DFT results

Crystal  Space group  Method  Result
rhombohedral CdPt4  R-3m  r2SCAN+D3(BJ)-ATM  volume of the conventional unit cell (hexagonal axes, 15 atoms) 236.8 Å³
tetragonal ordered Na0.5Li0.5GaTe2  I-4  GGA-PBEsol  unit cell volume 506.3 Å³; number of atoms in the cell 16
CsBi2Br7  P42/m  HSEsol  unit cell volume 878.6 Å³; number of formula units Z 2; volume per atom 43.93 Å³
rhombohedral BiSbTe3  R3m  SevenNet-l3i5+D3(BJ) (machine-learned potential)  unit-cell volume (hexagonal axes, Z = 3) 486.9 Å³
orthorhombic ordered ZnTe0.2Se0.8  Immm  r²SCAN  volume of the conventional unit cell 395.4 Å³; number of atoms in the cell 20
WC-type niobium nitride  P-6m2  GGA-PBE  unit cell volume (2 atoms) 22.01 Å³
cubic SnTiOs2  Fm-3m  r2SCAN+rVV10  unit cell volume (16 atoms) 246.7 Å³
Ba3SrS4  Pm-3m  PET-OMAD-S (machine-learned potential)  unit cell volume 245.8 Å³; number of atoms in the cell 8
trigonal AlYIn2N4  P3m1  GGA-PBEsol  volume of the unit cell (Z = 1) 118.5 Å³; volume per atom 14.81 Å³
orthorhombic Ti2I3Br3  Amm2  r2SCAN+D3(BJ)  unit-cell volume 514.8 Å³; number of formula units Z 2
tetragonal In2SbP  P-4m2  LDA  volume of the unit cell 116.4 Å³; number of formula units Z 1
orthorhombic TaHf3SiGe  Aem2  GGA-PBEsol  volume of the conventional unit cell (24 atoms) 426.3 Å³